Simulation summary

AlTlCu₂Se₄ (space group No. 40) by r²SCAN -> unit cell volume (Z = 4) 759.3 Å³, volume per atom 23.73 Å³